When substitutional silicon on the arsenic site (Si_As) in LiAsF6 in R-3, No. 148 is calculated with HSE06 (remark: further charges may be stable), the transition level above valence band (0/-1) is 2.26 eV and the transition level below conduction band (0/-1) is 6.11 eV.

When substitutional magnesium on the aluminum site (Mg_Al) in AgCuAl2Te4 in I-4, No. 82 (site 2d at 0 0.5 0.75) is calculated with r²SCAN+rVV10 with HSE06 band edges, the transition level above valence band (0/-1) is 0.08 eV and the transition level below conduction band (0/-1) is 2.04 eV.